DFT results

We ran MACE-MPA-0+D3(BJ) (machine-learned potential) on RbNbS$_2$ (P$\bar{6}$m2) and found that its lowest optical-branch frequency at the BZ center (negative for an imaginary mode) is 76.13 cm⁻¹. We ran PBEsol on RbY2TlSe4 (P-6m2) and found that its lowest optical-branch frequency at the BZ center (negative for an imaginary mode) is 37.99 cm⁻¹, its mean clamped-ion dielectric constant is 6.871, its mean κ$_{lat}$ (T = 300 K) is 1.545 W/(m·K), its κ$_{ph}$(300 K) perpendicular to the c axis is 1.929 W/(m·K), its c-axis κ$_{lat}$ at 300 K is 0.776 W/(m·K) and its average lattice thermal conductivity of the isotopically pure crystal at 300 K is 1.553 W/(m·K). When CaGeTe$_2$ (P4/mmm) is calculated with vdW-DF-cx, the lowest optical-branch frequency at the BZ center (negative for an imaginary mode) is -109.8 cm⁻¹. We ran HSE06 on Pb$_6$SSe$_5$ (C2/m) ((100) plane strained biaxially by +1%) and found that its lowest optical-branch frequency at the BZ center (negative for an imaginary mode) is -27.24 cm⁻¹. We ran r²SCAN+rVV10 on ordered Hf$_{0.75}$Zr$_{0.25}$Se$_2$ (P$\bar{3}$m1) (1 GPa) and found that its lowest optical-branch frequency at the BZ center (negative for an imaginary mode) is 17.60 cm⁻¹. When NaCu$_3$O$_2$ (P2) is calculated with MACE-MPA-0 (machine-learned potential), the lowest optical-branch frequency at the BZ center (negative for an imaginary mode) is 32.27 cm⁻¹. When Li$_2$ZrI$_6$ (R$\bar{3}$) is calculated with rVV10, the lowest optical-branch frequency at the BZ center (negative for an imaginary mode) is 49.89 cm⁻¹. We ran PBEsol on BaCu$_2$GeS$_4$ (P3$_1$21) (2 GPa) and found that its lowest optical-branch frequency at the BZ center (negative for an imaginary mode) is 47.49 cm⁻¹. When CO$_2$ (carbon dioxide) (P4$_2$/mnm) is calculated with HSE06+D3, the lowest optical-branch frequency at the BZ center (negative for an imaginary mode) is 88.22 cm⁻¹. When NiAu$_2$ (I4/mmm) is calculated with PBEsol, the lowest optical-branch frequency at the BZ center (negative for an imaginary mode) is 86.28 cm⁻¹. When BaNi$_2$SbAs (I4mm) is calculated with PET-OMat-S (machine-learned potential), the lowest optical-branch frequency at the BZ center (negative for an imaginary mode) is -52.89 cm⁻¹. When Ag2AuTlTiS4 (P-42m) is calculated with HSE12, the lowest optical-branch frequency at the BZ center (negative for an imaginary mode) is 20.71 cm⁻¹. When Pb$_2$ZnO$_3$ (Immm) is calculated with HSE06, the lowest optical-branch frequency at the BZ center (negative for an imaginary mode) is -158.9 cm⁻¹. We ran EAM (force field) on TaNi$_7$ (I4/mmm) and found that its lowest optical-branch frequency at the BZ center (negative for an imaginary mode) is 124.0 cm⁻¹. We ran PET-OMat-S (machine-learned potential) on YCuSi (P4/nmm) and found that its lowest optical-branch frequency at the BZ center (negative for an imaginary mode) is 113.2 cm⁻¹. We ran r2SCAN on VSb2 (I4/mcm) (-3% biaxial strain in the (110) plane, other dimensions held) and found that its lowest optical-branch frequency at the BZ center (negative for an imaginary mode) is 121.8 cm⁻¹.